First-principles data

Formula, Symmetry, Theory, Remark, E_f [eV per atom]
Ni₂LaSrSb₂, P-3m1, r2SCAN+rVV10, -, -0.86
ZnCN3H6I3, P1, r2SCAN+rVV10, -, -0.44
Cu₄ZrMg, F-43m, mBEEF, -, -0.21
MgFeO4, Pnc2, revTPSS, doubtful: it includes the strain energy of another functional's geometry, -1.31
PuIn₂Cs₃Br₉, C2/m, r2SCAN+rVV10, -, -1.61
VSnAsO₆, P312, SOGGA, not the ground state, -1.70
Fe₄Tm₄Ge₇, Fmm2, DFT (PBE), -, -0.54
Sr2InReO6, P21/c, DFT (r2SCAN), -, -2.39
CsAgPo, P4/nmm, PET-MAD-S 1.6 (machine-learned potential), -, -0.64
Sc₃Lu₂S₆, C2/m, DFT (r2SCAN), -, -2.23
Rh₇Mn₉Li₇O₃₂, R3m, r2SCAN+U, -, -1.74
Mo₃Li₃Na₄O₁₂Cl, P-43n, DFT (r2SCAN), -, -2.24
Ta₂Ba₄O₉, P6₃/m, SOGGA11, doubtful: it includes the strain energy of another functional's geometry, -2.65
Sr₄PBr₅, C2/m, PET-MAD-S 1.6 (machine-learned potential), -, -2.30
IrRu₃O₈, Immm, DFT (r2SCAN), -, -1.14
Sn₂ZrF₈, P-1, r2SCAN+rVV10, -, -3.15